formula  space group  case  functional  remark  result
monoclinic In2TeSe  Cm, monoclinic  under uniaxial strain of +3% in the [010] direction  r2SCAN+D3(BJ)  -  lowest optical phonon at the zone centre (negative if imaginary) 57.41 cm⁻¹
rhombohedral YGaH6  R-3m, rhombohedral  biaxial ε∥ = -1%, (0001) plane  r2SCAN  -  lowest optical phonon at the zone centre (negative if imaginary) -390.4 cm⁻¹
monoclinic Sc2S3  C2/m, monoclinic  -  PBEsol  -  lowest optical phonon at the zone centre (negative if imaginary) 80.50 cm⁻¹
Pb3CdSnTe5  R3m  -  PBEsol  -  lowest optical phonon at the zone centre (negative if imaginary) 33.61 cm⁻¹
MgLaAg2Zn2  P-3m1  -  HISS  -  lowest optical phonon at the zone centre (negative if imaginary) 62.37 cm⁻¹
trigonal TaReS2Se2  P3m1, trigonal  -  rVV10  -  lowest optical phonon at the zone centre (negative if imaginary) 21.64 cm⁻¹
cubic Ti3Ag  Pm-3n, cubic  biaxial ε∥ = -3%, (001) plane  r2SCAN  -  lowest optical phonon at the zone centre (negative if imaginary) 119.2 cm⁻¹
trigonal SrZrF6  P312, trigonal  -  PBEsol  -  lowest optical phonon at the zone centre (negative if imaginary) 58.72 cm⁻¹; mean electronic relative permittivity 2.075; long-wavelength refractive index (mean over directions) 1.441; birefringence (extraordinary less ordinary index) 0.030
tetragonal LaRuP  P4/nmm, tetragonal  -  MACE-MPA-0 (machine-learned potential)  doubtful: it relaxed to a cell whose proportions differ from the given one's by over 8%  lowest optical phonon at the zone centre (negative if imaginary) 65.46 cm⁻¹
hexagonal BaS  P6_3/mmc, hexagonal  -  PBEsol  -  lowest optical phonon at the zone centre (negative if imaginary) 81.06 cm⁻¹; mean lattice thermal conductivity at 300 K 4.780 W/(m K); lattice thermal conductivity across the c axis at 300 K 4.556 W/(m K); lattice thermal conductivity along the c axis at 300 K 5.228 W/(m K); mean lattice thermal conductivity at 300 K with a single isotope of each element 4.804 W/(m K)
cubic FeCo2Pb  Fm-3m, cubic  in the FeCo2Ge lattice  PET-OMat-S (machine-learned potential)  -  lowest optical phonon at the zone centre (negative if imaginary) 222.5 cm⁻¹
orthorhombic Mn2RhB2  Cmmm, orthorhombic  under +4.5% shear between [010] and [001]  PBEsol  -  lowest optical phonon at the zone centre (negative if imaginary) 132.1 cm⁻¹
tetragonal Cd6S3Se2Te  P-4m2, tetragonal  -  PBEsol  -  lowest optical phonon at the zone centre (negative if imaginary) 27.25 cm⁻¹; mean lattice thermal conductivity at 300 K 4.849 W/(m K); lattice thermal conductivity across the c axis at 300 K 5.371 W/(m K); lattice thermal conductivity along the c axis at 300 K 3.807 W/(m K); mean lattice thermal conductivity at 300 K with a single isotope of each element 4.940 W/(m K)
Ba2Ga3Si  P6/mmm  -3% biaxial strain in the (11-20) plane, other dimensions held  r2SCAN  -  lowest optical phonon at the zone centre (negative if imaginary) 64.13 cm⁻¹
monoclinic ScTaO4  C2/c, monoclinic  biaxial ε∥ = -1.2%, (001) plane  PBEsol  -  lowest optical phonon at the zone centre (negative if imaginary) 114.8 cm⁻¹
orthorhombic WGa2  Cmcm, orthorhombic  in the WAl2 lattice  PBEsol  -  lowest optical phonon at the zone centre (negative if imaginary) 100.1 cm⁻¹